Simulation summary

[r²SCAN] EuNi4B (P6/mmm): elastic constant (C11) = 234 GPa, elastic constant (C12) = 100 GPa, elastic constant (C13) = 103 GPa, elastic constant (C33) = 283 GPa, elastic constant (C44) = 68.5 GPa
[r2SCAN+rVV10] Lu2SeS2 (Immm): shear modulus = 35 GPa, Young's modulus = 87 GPa
[vdW-DF-C09] Cu3Zn (I4/mmm): density of states within about 0.2 eV of the Fermi level = 0.280 states/eV per atom, mean Fermi velocity = 11.62 10⁵ m/s
[r²SCAN] Mo0.476V0.524Si2 (P6222), random alloy: volume = 12.9 Å³ per atom